Formula & Symmetry & System & Theory & Remark & Result \\
\hline
tetragonal Pt4BaSi4 & I4/m & (100) face, 12.7 Å film & r²SCAN & doubtful & DOS near EF (about ±0.2 eV) 0.315 states/eV per atom \\
hexagonal Fe3As & P63/mmc & spins parallel & GGA-PBEsol & - & total magnetic moment per atom 1.50 μB per atom \\
half-Heusler IrNbGe & - & electrons as charge carriers & HSE06 + spin-orbit coupling & - & (S²σ/τ)_max at T = 300 K 7.0 ×10¹⁰ W/(m K² s); (S²σ/τ)_max at T = 600 K 23 ×10¹⁰ W/(m K² s); (S²σ/τ)_max at T = 900 K 51 ×10¹⁰ W/(m K² s) \\
tetragonal Al4NiSc2Si2 & I4/mmm & - & r²SCAN & - & mean interband ε″ (800–2500 nm) 21 \\
BaSe(100) [Fm-3m]/ZnSb2O6(100) [P42/mnm] & - & - & r²SCAN+rVV10 with HSE06 band edges & - & VBO (film relative to the substrate) 2.13 eV; CBO (film relative to the substrate) 1.99 eV \\
tetragonal InPt6Co & P4/mmm & +1% biaxial strain in the (001) plane, other dimensions held & PBEsol+DMFT & not the ground state & maximum PM-phase persistent d-shell moment 1.698 μB; largest instantaneous d-electron local moment 1.932 μB \\
tetragonal Al4Ni3Co2Ti & P4mm & lead substitutional on aluminum (Pb_Al) (site 3 of 4), 1 in 16 & r²SCAN & - & substitutional energy 3.19 eV \\
CsTlZnF6 & Imma & - & r²SCAN & - & electron effective mass along b 0.67 m_0; electron effective mass along [100] 0.71 m_0; me* along c 0.82 m_0 \\
monoclinic TlNa2K3Br6 & C2/m & - & r²SCAN+rVV10 & - & average QTAIM charge of K 0.83 e; average QTAIM charge of Na 0.88 e; average QTAIM charge of Tl 0.64 e; average QTAIM charge of Br -0.82 e \\
monoclinic ZrCrO4 & P2/c & at 600 K & r²SCAN+U & - & a-axis phonon thermal conductivity κph 5.4 W/(m K); lattice thermal conductivity along [010] 3.7 W/(m K); lattice thermal conductivity along the c axis 5.4 W/(m K) \\
monoclinic C4H8Br2O2Zn & P21/c & - & r²SCAN+rVV10 shifted to the HSE06 gap & - & direct absorption onset at α = 1 μm⁻¹ 5.99 eV; theoretical absorption threshold measured from the band-gap energy 0.08 eV; direct absorption onset at α = 10 μm⁻¹ 6.20 eV; direct absorption coefficient at 589 nm 0.00 per μm; ideal PCE at 0.5 μm absorber thickness (direct transitions only) 0.0 % \\
trigonal Sn2ZrSe6 & P-31m & - & DFT-LDA & doubtful: it includes the strain energy of another functional's geometry & formation energy -0.58 eV atom⁻¹ \\
MnGa2O4 & Fd-3m & at 300 K & r²SCAN+U & - & median mean free path of heat-carrying phonons 110 nm; v_median of heat-carrying phonons 3.6 km s⁻¹; median lifetime of heat-carrying phonons 24 ps \\
tetragonal Ga2CuIr2CrZr2 & P-4m2 & - & PBEsol+DMFT & - & theoretical energy band gap 0.00 eV \\
triclinic Au2Pd8Ni & P-1 & - & r²SCAN & - & average QTAIM charge of Ni 0.48 e; average QTAIM charge of Pd -0.01 e; average QTAIM charge of Au -0.19 e \\
tetragonal Pt4IrRh3 & I4/mmm & - & r²SCAN & - & 450 nm reflectance 76 %; 550 nm reflectance 78 %; 633 nm reflectance 80 %; 650 nm reflectance 80 % \\
rhombohedral Co3TeO8 & R-3m & - & r²SCAN+U+rVV10 & - & intraband plasma frequency 0.41 eV; rms Fermi velocity ⟨v_F²⟩^(1/2) 1.69 ×10⁵ m/s; electrical resistivity times electron MFP 517 ×10⁻¹⁶ Ω m²; minimum plasma frequency 0.03 eV; ωp,max 0.50 eV; product of bulk resistivity and mean free path (ρ0λ) along the optimal axis 346 ×10⁻¹⁶ Ω m² \\
Ba2Mn2O5 & Pbam & at 600 K & r²SCAN+U & - & phonon thermal conductivity (κph) 3.2 W/(m K); lattice thermal conductivity κl in the absence of isotopic disorder 3.2 W/(m K); phonon thermal conductivity κph in grains of size 100 nm 2.5 W/(m K); thermal diffusivity α (lattice only) 1.1 mm²/s; isochoric heat capacity Cv 2.79 MJ/(m³ K); heat-capacity-weighted phonon–phonon linewidth in per cent of frequency 4.1 \\
tetragonal InAgGeS4 & I-4 & gallium substitutional on germanium (Ga_Ge) & the study of a defect (r²SCAN, along one configuration coordinate) & - & acceptor emission bandwidth at RT 0.28 eV; defect Huang-Rhys factor S 9.3 \\
tetragonal InAgGeSe4 & I-4 & at 300 K & r²SCAN+rVV10 & - & force from third-order IFCs as % of that from second-order IFCs at classical thermal displacements 20; four-phonon scattering as a percentage of all scattering of heat-carrying phonons 20; off-diagonal contribution to lattice thermal conductivity in percent 4 \\
La4AgCu6S10 & P-1 & - & r²SCAN & - & C24 5.5 GPa; C25 -3.4 GPa; C26 -0.3 GPa; C34 5.8 GPa; C35 4.8 GPa; C36 -3.0 GPa \\
tetragonal Pd5La2Ge & I4mm & - & r²SCAN & - & average QTAIM charge of La 1.60 e; average QTAIM charge of Pd -0.62 e; average QTAIM charge of Ge -0.10 e \\
cubic EuNaFr2F6 & Fm-3m & - & r²SCAN shifted to the HSE06 gap & - & direct absorption onset at α = 10 μm⁻¹ 8.29 eV; direct absorption coefficient at 589 nm 0.00 per μm; ideal PCE at 0.5 μm absorber thickness (direct transitions only) 0.0 % \\
tetragonal Pt7HfCa2P3 & I-4m2 & - & r²SCAN & - & Hf 5d PDOS per atom integrated over occupied states 2.9; barycentre of the filled part of the Hf 5d band referenced to the Fermi energy -4.34 eV; Pt 5d PDOS per atom integrated over occupied states 8.9; barycentre of the filled part of the Pt 5d band referenced to the Fermi energy -4.16 eV; P 3p PDOS per atom integrated over occupied states 3.9; barycentre of the filled part of the P 3p band referenced to the Fermi energy -4.94 eV \\